Computed values

We ran r2SCAN with HSE06 band edges on a molybdenum substitutional on antimony (Mo(Sb)) in SbO2F (space group #9) (remark: further charges may be stable) and found that its donor level (+/0) above E_v is 2.73 eV. When the Fe-Co-Ir compound Fe4Co3Ir (space group #123) is calculated with DFT-r2SCAN, the slope of ln(magnetic moment) vs. ln(volume) is 0.35 and the hydrostatic bulk modulus is 211 GPa. We ran DFT-r2SCAN on barium iridium germanide (BaIr3Ge2) (space group #191) and found that its average QTAIM charge of Ba is 1.30 e, its average QTAIM charge of Ir is -0.70 e and its average QTAIM charge of Ge is 0.40 e. We ran DFT-r2SCAN on a BiRu/a-HfO2 gate stack (remark: a learned potential made the glass; this method failed a lab check: effective work function on HfO₂) and found that its Φ_m,eff is 4.398 eV. We ran r2SCAN+rVV10 on C4H2Cl2N4O2 (space group C2/c) and found that its m_e* (DOS) is 11 m0, its N_C (300 K) is 9.6e+20 cm^-3, its energy offset of the second conduction band from the first is 0.00 eV, its m_h* is 3.5 m0, its m_dh* is 3.2 m0 and its hole effective density of states (Nv) at 300 K is 1.5e+20 cm^-3. When chromium vanadium oxide (CrVO3) (space group #161) is calculated with r2SCAN+U, the highest lattice vibrational frequency is 689 cm-1, the highest LO phonon frequency at Γ is 676 cm-1, the average phonon frequency is 402 cm-1, the Debye temperature Θ_D based on the mean phonon frequency ⟨ω⟩ is 771 K, the largest gap in the phonon spectrum is 0 cm-1 and the zero-point energy (ZPE) is 74.8 meV/atom. We ran DFT-r2SCAN on cobalt phosphide (Co2P) (space group #62) and found that its Co 3d orbital occupancy per atom is 7.9, its occupied Co 3d band centre relative to E_F is -2.37 eV, its P 3p orbital occupancy per atom is 3.7 and its occupied P 3p band centre relative to E_F is -5.92 eV. When MgV4O8 (space group C2) is calculated with r2SCAN+U, the critical temperature for antiferromagnetic order is 78 K, the molecular-field ordering temperature is 195 K, the paramagnetic Curie temperature θ_p is 37 K, the energy width of the spin-wave spectrum is 144 meV, the highest magnon speed is 8.5 km/s and the lowest magnon velocity is 3.7 km/s. We ran DFT-r2SCAN on the Co-In-Ga compound Co2InGa (space group #123) and found that its plasma energy ħω_p is 3.21 eV, its Fermi velocity v_F (rms) is 3.46 ×10⁵ m/s, its bulk resistivity × electron mean free path is 18.6 ×10⁻¹⁶ Ω m², its minimum plasma frequency is 3.01 eV, its ω_p,max is 3.31 eV and its product of resistivity and electron mean free path along the most favourable axis is 17.7 ×10⁻¹⁶ Ω m². When amorphous Al1O1.29N0.14 on GaN is calculated with DFT-r2SCAN (remark: a learned potential made the glass), the ρ (insulator) is 2.98 g/cc and the optical dielectric constant of the insulator is 2.84. We ran DFT-PBEsol on SnSi3Ge4 (space group #160) and found that its lowest optical phonon frequency at Γ (imaginary shown as negative) is 44.53 cm-1, its direction-averaged lattice contribution to the thermal conductivity at 300 K is 26.52 W/(m K), its lattice contribution to the thermal conductivity normal to the c axis at 300 K is 32.94 W/(m K) and its lattice thermal conductivity (κ_xx + κ_yy + κ_zz)/3 at 300 K with one isotope per element is 31.65 W/(m K). We ran DFT-r2SCAN on Sr2CoRhIn4 (space group Amm2) and found that its mean Bader atomic volume of strontium is 20.1 Å^3, its mean Bader atomic volume of cobalt is 19.7 Å^3, its mean Bader atomic volume of rhodium is 24.7 Å^3 and its mean Bader atomic volume of indium is 27.6 Å^3. When cerium bismuth oxide (Ce3BiO4) (space group #123) is calculated with r2SCAN+U, the magnetic polarization J is 0.16 T and the spin polarization at the Fermi level is 86 %. When Se0.47Te0.22Si0.18Ge0.13 glass is calculated with r2SCAN+rVV10 (remark: a learned potential made the glass; this method failed its lab check; its conductivities tend to be low), the AF thermal conductivity at 300 K is 0.138 W/(m K) and the thermal diffusivity D at T = 300 K is 0.115 mm²/s. We ran DFT-PBEsol on KCdN3O6 (space group R3) and found that its VRH shear modulus G is 10.67 GPa, its E_VRH is 28.80 GPa, its single-crystal elastic constant C11 is 46.10 GPa, its single-crystal elastic constant C12 is 25.23 GPa and its single-crystal elastic constant C13 is 26.83 GPa. When the V-Mn-Fe compound V2MnFe (space group #225) is calculated with DFT-r2SCAN, the partial DOS of V 3d states at E_F per eV and V atom is 0.41, the partial DOS of Mn 3d states at E_F per eV and Mn atom is 0.22 and the partial DOS of Fe 3d states at E_F per eV and Fe atom is 0.17. When VP4 (space group C2/c) is calculated with DFT-r2SCAN, the partial DOS of V 3d states at E_F per eV and V atom is 0.65 and the partial DOS of P 3p states at E_F per eV and P atom is 0.11. When Be3(PO4)2·2H2O (space group #15) is calculated with DFT-r2SCAN, the ratio of bulk modulus to shear modulus is 1.38, the speed of sound (longitudinal) is 6.76 km/s, the v_t is 4.10 km/s, the average elastic wave velocity v_m is 4.53 km/s, the Debye temperature (Θ_D) is 646 K and the minimum phonon thermal conductivity is 1.9 W/(m K). We ran r2SCAN+U on MnMgCaO4F (space group #15) and found that its hydrostatic pressure coefficient of the energy gap is 10.9 meV/GPa, its computed band-gap deformation potential dE_g/d ln V is -0.97 eV, its computed a_V (lowest direct gap) is -1.14 eV, its slope of ln(magnetic moment) vs. ln(volume) is 0.12 and its hydrostatic bulk modulus is 89.1 GPa. We ran DFT-r2SCAN on the Rh3Se8/Ga2AsP(001) interface and found that its interfacial energy is 0.39 J/m2. We ran Boltzmann equation in PET-MAD, on a structure that the potential relaxed and DFT didn't on CuPd3O4 (space group Pnnm) (temperature: 300) and found that its ratio of coherences' conductivity κ_C to total lattice thermal conductivity at 300 K (Boltzmann equation, machine-learned force field) is 1.00 %, its Γ_4ph/Γ_total of heat-carrying modes (300 K, BTE, ML potential) is 8.0 %, its phonon mean-free-path at a normalised accumulated thermal conductivity of 0.5 at 300 K (Peierls–Boltzmann equation, ML interatomic potential) is 107.0 nm, its MLIP lattice thermal conductivity in the a direction at 300 K from the phonon BTE is 32.10 W/(m K), its lattice thermal conductivity κ_b at 300 K from BTE calculations with an ML potential is 34.31 W/(m K) and its lattice thermal conductivity κ_L in the c direction at 300 K from the phonon BTE with a machine learning interatomic potential is 38.69 W/(m K). We ran DFT-r2SCAN on a (111)-oriented pyrite-type SiP2 surface (space group #205) (half a layer of P termination above 3 P) and found that its work function φ is 5.55 eV. We ran a learned potential, on a structure that the potential relaxed and DFT didn't on BeCuOsTi8Te (space group #2) and found that its MLIP-relaxed volume (no DFT relaxation) is 15.95 A^3/atom, its MLFF formation energy E_form of the MLFF-optimised structure without DFT re-optimisation is -0.231 eV atom⁻¹ and its MLIP energy above competing phases (MLIP-relaxed structure, no DFT relaxation) is 97 meV/atom. We ran DFT-r2SCAN on the Ti2In5/N-terminated diamond(100) interface and found that its interfacial energy is 2.35 J/m2. We ran r2SCAN+U on strontium chromium oxide (Sr2CrO4) (space group #62) and found that its magnetic polarization J is 0.22 T. We ran r2SCAN+rVV10 on cesium lithium ruthenium chloride (Cs2LiRuCl6) (space group #164) (temp. 300 K) and found that its frequency below which phonons contribute 50% of κ_L in 100 nm grains is 37 cm-1 and its frequency below which phonons contribute 90% of κ_L in 100 nm grains is 159 cm-1. When a fluorine-site vacancy (V(F)) in MgSrSbF (space group #129) (growth conditions giving the lowest defect formation energy) is calculated with r2SCAN with HSE06 band edges, the midgap formation energy is 0.24 eV. We ran DFT-r2SCAN on Mg2Pd6P (space group Immm) and found that its ratio of absorption cross-section to particle volume for a small sphere suspended in water at wavelengths of 400 to 700 nm is 23 μm²/μm³ and its ratio of absorption cross-section to particle volume for a small sphere suspended in water at wavelengths of 700 to 1350 nm is 5.1 μm²/μm³. We ran r2SCAN+rVV10 on yttrium platinum telluride (Y3PtTe) (space group #11) and found that its density of states at the Fermi level is 0.65 per eV per atom. When the Hf-Ni-Cu compound HfNiCu (space group #65) is calculated with DFT-r2SCAN, the partial DOS of Hf 5d states at E_F per eV and Hf atom is 0.44, the partial DOS of Ni 3d states at E_F per eV and Ni atom is 0.22 and the partial DOS of Cu 3d states at E_F per eV and Cu atom is 0.049. We ran r2SCAN+rVV10 on gallium selenide (GaSe2) (space group #6) and found that its center-to-center distance between adjacent layers in the bulk is 5.72 Å and its shortest interlayer contact is 3.21 Å. When barium tin sulfide (BaSn3S6) (space group #11) is calculated with r2SCAN+rVV10, the energy separation between the two highest valence bands is 0.00 eV.